Calculated properties

AlCrTe4 (P2/m) | r2SCAN+rVV10 | Fermi-level DOS including spin-orbit effects: 0.60 per eV per atom